crystal & space group & functional & unit cell volume (hexagonal axes) [Å³] & number of formula units Z \\
\hline
N2 O7 Si1 & R-3m, rhombohedral & HSE06+D3 & 1534 & 12 \\